{"compound": "Ti₂AgAl₅", "space_group": "No. 3", "method": "PBEsol", "electronic density of states near the Fermi level (within about 0.4 eV) [states/eV per atom]": 0.674}